Calculated properties

At the PBEsol level, NbP [I41md] shows a unit cell volume of 124.2 Å³, a number of atoms in the cell of 8 and a volume per atom of 15.53 Å³.
According to PBEsol, Sc2PdPt [P4/mmm] has a unit cell volume (16 atoms) of 276.7 Å³ and a volume per atom of 17.30 Å³.
At the PBEsol level, Lu2O3 [R-3c] shows a unit cell volume (hexagonal axes) of 405.1 Å³ and a number of formula units Z of 6.
According to AM05, Mo2S3 [P21/m] has a unit cell volume of 159.1 Å³ and a number of atoms in the cell of 10.
According to PBE, GaBAs2 [R3m] has a unit cell volume (hexagonal axes) of 225.6 Å³ and a number of atoms in the cell of 12.
At the r2SCAN level, Pd9NiIn2 [P4/mmm] (remark: doubtful) shows a unit cell volume (Z = 1) of 184.7 Å³.
According to MACE-MPA-0 (machine-learned potential), Y2Ni3AsCl [R3m] has a unit cell volume (hexagonal axes, Z = 3) of 377.2 Å³.
According to SevenNet-0 (machine-learned potential), BaSrTi2O6 [P4/mmm] has a unit cell volume of 127.0 Å³ and a number of atoms in the cell of 10.
At the r2SCAN level, Ba2LaCu2TaO8 [P4/mmm] shows a unit cell volume of 190.3 Å³, a number of atoms in the cell of 14 and a volume per atom of 13.59 Å³.
At the r2SCAN level, Ra2PtScO6 [Fm-3m] shows a unit cell volume of 563.6 Å³ and a number of formula units Z of 4.
According to r2SCAN+rVV10, Cs6HBr5 [C2/m] has a unit cell volume (Z = 2) of 1074 Å³.
According to r2SCAN+U, GeRuO4 [P21/c] has a unit cell volume (Z = 2) of 119.8 Å³ and a volume per atom of 9.980 Å³.
At the r2SCAN level, La3Mg3Ni2Rh [P-62m] shows a unit cell volume of 202.2 Å³, a number of atoms in the cell of 9 and a volume per atom of 22.47 Å³.
According to r2SCAN, AgFeO2 [I-42d] has a unit cell volume (Z = 4) of 219.1 Å³.
At the rVV10 level, rucklidgeite (PbBi2Te4) shows a unit cell volume (hexagonal axes, 21 atoms) of 757.5 Å³ and a volume per atom of 36.07 Å³.
According to PBE+U, LiFeO2 [I-42d] has a unit cell volume of 181.6 Å³ and a number of formula units Z of 4.
At the PBE level, β-Sc shows a unit cell volume (2 atoms) of 49.74 Å³.
At the r2SCAN level, K2Ti(OH)6 [R-3] shows a unit cell volume (hexagonal axes, 45 atoms) of 442.8 Å³ and a volume per atom of 9.840 Å³.
According to PET-OMat-S (machine-learned potential), NiCu4 [I4/m] has a unit cell volume (Z = 2) of 115.3 Å³.
According to PET-OMat-S (machine-learned potential), RhCu7 [Fm-3m] has a unit cell volume of 390.6 Å³, a number of formula units Z of 4 and a volume per atom of 12.21 Å³.
At the r2SCAN level, AgSe2 [Pnnm] shows a unit cell volume (Z = 2) of 141.2 Å³.
According to r2SCAN+rVV10, Cs2Rh3Nb3Te12 [Pm] has a unit cell volume of 684.8 Å³ and a number of formula units Z of 1.
At the TM level, Y2NbVSe8 [I-4] shows a unit cell volume (Z = 2) of 608.4 Å³ and a volume per atom of 25.35 Å³.
According to r2SCAN, Sr3RhO5 [Pnnm] has a unit cell volume (36 atoms) of 520.9 Å³.
At the PBE level, NiAs-type NiTe [P63/mmc] shows a unit cell volume of 74.33 Å³ and a number of formula units Z of 2.
According to r2SCAN, Sr2V5O9 [P4/mmm] has a unit cell volume (16 atoms) of 173.4 Å³.
According to r2SCAN, La2Al2SiGeO10 [C2] has a unit cell volume (32 atoms) of 374.9 Å³.
According to r2SCAN, Tc3Si [P4/mmm] has a unit cell volume of 53.88 Å³, a number of atoms in the cell of 4 and a volume per atom of 13.47 Å³.
According to r2SCAN, Sc3Au2Al4 [C2/m] has a unit cell volume of 331.5 Å³ and a number of formula units Z of 2.
According to r2SCAN, HfPd5As [P4/mmm] has a unit cell volume (7 atoms) of 113.6 Å³ and a volume per atom of 16.23 Å³.
According to PBEsol, Ge3SnO8 [Pmmm] has a unit cell volume of 121.8 Å³ and a number of formula units Z of 1.
According to r2SCAN, cubic ScPb2TaO6 [Fm-3m] has a unit cell volume (Z = 4) of 537.7 Å³.